DFT results

* Ag3In2Ga [Cmcm, No. 63]: r2SCAN meta-GGA bandwidth of hyperbolic dispersion 0.00 eV, mean imaginary part of the interband dielectric function from 800 to 2500 nm 40
* Y3RhZn2 [Cmmm, No. 65]: r2SCAN meta-GGA bandwidth of hyperbolic dispersion 0.00 eV, mean imaginary part of the interband dielectric function from 800 to 2500 nm 35
* Ca2Ni3RhGe4 [P-4m2]: r2SCAN meta-GGA bandwidth of hyperbolic dispersion 0.00 eV, mean imaginary part of the interband dielectric function from 800 to 2500 nm 43
* Sr2Al3Sn [R-3m, No. 166]: r2SCAN meta-GGA bandwidth of hyperbolic dispersion 0.00 eV, mean imaginary part of the interband dielectric function from 800 to 2500 nm 40
* ZrAgZn2 [Cmcm, No. 63]: r2SCAN meta-GGA bandwidth of hyperbolic dispersion 0.00 eV, mean imaginary part of the interband dielectric function from 800 to 2500 nm 35
* Ni3Si2 [Pnma, No. 62]: r2SCAN meta-GGA bandwidth of hyperbolic dispersion 0.00 eV, mean imaginary part of the interband dielectric function from 800 to 2500 nm 40
* LaPdCuGa2 [P4/nmm, No. 129]: r2SCAN meta-GGA bandwidth of hyperbolic dispersion 0.00 eV, mean imaginary part of the interband dielectric function from 800 to 2500 nm 36
* Y3In [P63/mmc]: r2SCAN meta-GGA bandwidth of hyperbolic dispersion 0.00 eV, mean imaginary part of the interband dielectric function from 800 to 2500 nm 29